DFT results

monoclinic Al₇BN₈ (Cm) was studied in r2SCAN+rVV10, where its total magnetic moment per atom equals 0.00 Bohr magnetons per atom. Hg_Al (next to 1 Cl) in monoclinic ordered AlTeCl₀.₅I₀.₅ (Cm) (substitution level 1/12) was studied in HSE06+D3(BJ), where its theoretical largest energy gap near the Fermi level equals 1.715 eV, its total spin magnetic moment of the cell equals 1 μB and its maximum local spin moment equals 0.515 μB.